Calculations on Cu2MgO4 in I41/a (element: Mg) with r2SCAN+U, harmonic, at constant volume yield a r2SCAN+U harmonic constant-volume heat capacity at 298 K of 129.5 J/(mol K).

Calculations on Ga$_{4}$Pd$_{2}$RhSr in R-3m, rhombohedral with DFT-r2SCAN yield a distance to the convex hull of 71 meV atom⁻¹, a cohesive energy per atom of 3.99 eV/atom, a density of states at the Fermi energy of 0.41 per eV per atom, an unrenormalised electronic heat capacity coefficient of 7.84 mJ/(mol K²) and a D$_{calc}$ of 7.70 g/cm^3.